Simulation summary

crystal	space group	theory	r²SCAN linear spin-splitting constant α_CBM [eV Å]	Rashba character of the spin texture around the conduction band minimum in r²SCAN [%]	uniaxial spin fraction at the CB edge (r2SCAN) [%]	r2SCAN overall share of conduction-band-edge spins along a single axis [%]	valence-band-edge valley splitting calculated with r²SCAN [meV]
ZnAlSbTe	R3m, No. 160	r2SCAN with spin-orbit coupling	0.12	100	50	50	0.000